DFT results

crystal, symmetry, method, result
GdPtGe, P-6m2, r²SCAN, ρ_calc 11.59 g/cm3; cohesive energy per atom 5.67 eV atom⁻¹; DOS at E_F 0.50 per eV per atom
KAgO2, Cmcm, r²SCAN+rVV10, net magnetization 0.00 μB per atom